Computed values

Compound, Symmetry, Method, Result
BaGa₂Mg₄, Cmmm, DFT-r2SCAN, convex hull distance ΔE_hull 21 meV atom⁻¹; cohesive energy (E_coh) 2.35 eV per atom; density of states at the Fermi level 0.46 per eV per atom; band value of the electronic specific heat coefficient 7.63 mJ/(mol K²); calculated density 3.56 g/cm3
BaMgAgSn2, I-4m2, DFT-r2SCAN, convex hull distance ΔE_hull 0.0 meV atom⁻¹; cohesive energy (E_coh) 3.14 eV per atom; density of states at the Fermi level 0.25 per eV per atom; band value of the electronic specific heat coefficient 3.00 mJ/(mol K²); calculated density 6.01 g/cm3; E_form (SOC) -0.518 eV per atom